Ga4SnSb2Te in I-4, no. 82 by TASK => theoretical difference between the minimum direct gap and the fundamental gap with the TASK functional 0.00 eV
Cu2S in R-3m, no. 166 by r2SCAN => S-site V_zz 0.98 ×10²¹ V/m², quadrupole asymmetry parameter for sulfur 0.00, magnitude of e²qQ/h at the S site 1.64 MHz, highest zero-field quadrupole resonance frequency of the S nuclei 0.819 MHz